Simulation summary

A (1 0 0) slab of Na3SiB3O8 (P-4) was studied in r²SCAN (remark: perhaps lowered by a distortion), where its surface formation energy equals 0.93 J/m^2.
Within r2SCAN+U, ZnNiSnF6 (P312) is found to have a separation of the two highest valence bands in the VBM spin channel of 0.10 eV.
non-crystalline silicon-antimony-tellurium-selenium (27 at.% Si, 28 at.% Sb, 10 at.% Te and 35 at.% Se) was studied in r2SCAN with HSE06's shift (remark: a learned potential made the glass; this method failed a lab check: Tauc gap, between like materials), where its calculated Tauc-plot optical bandgap equals 0.801 eV.
Within r²SCAN, Mg2TiNbN4 (P2/m) is found to have a real relative permittivity (n² − k²) at 633 nm of 7.5 and an absorptive part ε2 of the complex permittivity for 633 nm light of 0.71.
Mg3Zn2O4 (R-3m) (no spin) was studied in r²SCAN, where its density ρ equals 4.50 g/cm^3, its cohesive energy Ec equals 4.33 eV per atom and its N(EF) equals 0.129 per eV per atom.
SrPdH6 (R-3m) (on the lattice of SrNiH6) was studied in DSH, where its calculated direct band gap equals 3.544 eV and its median of the optical transition energies equals 6.214 eV.
Rh3Te4 (P63/mmc) was studied in vdW-DF-cx, where its density ρ equals 8.99 g/cm^3, its energy relative to competing phases equals 44 meV/atom and its N(EF) equals 0.56 per eV per atom.
CaLaRh4Sn2 (P-6m2) was studied in r²SCAN, where its N(EF) equals 0.57 per eV per atom.
BaPt(BO3)2 (R-3) was studied in r2SCAN+SOC, where its r2SCAN band gap with spin-orbit coupling equals 2.55 eV.
CH3O3 (P21/c) was studied in r2SCAN+rVV10, where its energy above the hull (EAH) equals 44 meV/atom, its cohesive energy Ec equals 4.41 eV per atom and its density ρ equals 1.82 g/cm^3.
Within r²SCAN, Co2AuS4 (Fd-3m) is found to have a D(EF) with spin-orbit interaction of 0.47 per eV per atom.
Within r2SCAN+SOC, free carriers (electrons) in YSiF7 (P21) (remark: The electrons are so heavy that they may hop rather than move in bands, which the calculation assumes) is found to have a maximum power factor divided by relaxation time at 300 K of 6.3 ×10¹⁰ W/(m K² s), a maximum power factor divided by relaxation time at 600 K of 7.3 ×10¹⁰ W/(m K² s) and a maximum power factor divided by relaxation time at 900 K of 6.3 ×10¹⁰ W/(m K² s).
BaMgAuAl2 (Imm2) was studied in r²SCAN, where its interband contribution to ε2 at 3 eV equals 9.7 and its interband contribution to ε2 at 5 eV equals 5.4.
Na2CuF4 (P21/c) was studied in r2SCAN+U, where its site-resolved magnetic moment (Cu) equals 0.80 Bohr magnetons.
GaCrTeO6 (P42nm) was studied in r2SCAN+U, where its shear modulus equals 117 GPa, its Young's modulus E equals 297 GPa, its Poisson ratio (ν) equals 0.27, its density ρ equals 6.12 g/cm^3, its hydrostatic bulk modulus equals 216 GPa and its universal anisotropy index A^U equals 1.2.
Within r²SCAN, Sr2Ag3Zn (Fmmm) is found to have an optical reflectivity R at 450 nm of 67 %, an optical reflectivity R at 550 nm of 67 %, an optical reflectivity R at 633 nm of 63 % and an optical reflectivity R at 650 nm of 63 %.
Within r²SCAN, MgZr2Pd3 (P4/mmm) is found to have a real relative permittivity (n² − k²) at 633 nm of -7.0 and an absorptive part ε2 of the complex permittivity for 633 nm light of 9.6.
Within r²SCAN, a (1 1 3) slab of TiW7 (P4/mmm) is found to have a surface formation energy of 3.68 J/m^2.
Within r²SCAN, Ca2Cu6Ge5 (I4/mmm) is found to have a width of the hyperbolic frequency range of 0.00 eV and a mean interband ε″ (800–2500 nm) of 32.
Mn3Co4Ge (P4/mmm) was studied in BEEF-vdW, where its total magnetic moment per atom equals 1.64 μ_B/atom.
ScZr5Al3 (P63/mcm) was studied in r²SCAN, where its ρλ figure of merit along the worst transport axis equals 27.2 ×10⁻¹⁶ Ω m² and its spin polarization of the current equals -4 %.
Within GGA-PBEsol, a (11-20) slab of ZrIrAs (P-6m2) (10.8 Å film) is found to have a workfunction of 4.18 eV.
Within r²SCAN, a (0 0 1) slab of Sc5Hf2Ta3Os10 (I4/mmm) is found to have a surface formation energy of 3.18 J/m^2.
Within r2SCAN with HSE06 band edges, S vacancy in RbBS3 (P21/c) (site 4e at 0.31 0.6 0.35, in the growth that favours it most) (remark: further charges may be stable) is found to have a defect formation energy at mid-gap of 0.41 eV.
An Al_Zn center in Zn3SeS2 (Cc) (site 4a at 0 0.08 0, in the growth that favours it most) was studied in r2SCAN with HSE06 band edges, where its charge-state +1 formation energy (EF at the VB maximum) equals -1.70 eV, its charge-state 0 formation energy (EF at the VB maximum) equals 1.25 eV and its charge-state -1 formation energy (EF at the VB maximum) equals 4.80 eV.
Within r²SCAN, Ti3C2Sb (P63/mmc) is found to have a calculated Eg of 0.00 eV.
Within DD-RSH-CAM, a Se_As center in α-As2Se3 (site 4e at 0.37 0.2 0.76) is found to have a zero-phonon energy for hole capture at a centre of charge -1 of 1.14 eV, a relaxation energy E_rel (hole capture, initial charge -1) of 0.46 eV, a mean energy of the phonons coupled to hole capture by a centre of charge -1 of 14 meV, a lower limit of the Huang-Rhys parameter for hole capture at q = -1 of 33.9, a classical barrier height Eb for nonradiative h⁺ capture at q = -1 of 0.24 eV and an emission maximum assuming radiative hole capture by a center of charge -1 of 0.67 eV.
Ba2Ti3Ru4O18 (P21/c) was studied in r²SCAN, where its number of electrons in occupied 2p states per O atom equals 4.9 and its occupied O 2p band centre relative to the VBM equals -3.33 eV.
Within r²SCAN, PtSc4Se2S (P2/m) is found to have an interband contribution to ε2 at 3 eV of 4.1 and an interband contribution to ε2 at 5 eV of 10.
MoO3 (Pm-3m) was studied in r2SCAN shifted to the HSE06 gap, where its coefficient of direct absorption for 589 nm light equals 36 per μm and its ideal solar conversion efficiency of a 0.5 micron thick PV cell without phonon-assisted absorption equals 7.6 %.
CaAlSiH (P3m1) was studied in r²SCAN, where its Frohlich constant for electrons equals 0.435, its binding energy of the electron polaron equals 21 meV, its polaron mass for electrons equals 0.36 m_0, its hole polaron coupling constant (Froehlich alpha) equals 0.393, its polaronic binding energy of a hole equals 19 meV and its polaronic hole mass equals 0.44 m_0.
Within r2SCAN+rVV10 with HSE06 band edges, Pnma Ru4Si3(010) on R-3m CdCN2(01-12) (remark: this method failed a lab check: a barrier's change between two metals on one substrate) is found to have an n-SBH of 1.80 eV and a p-SBH of 1.79 eV.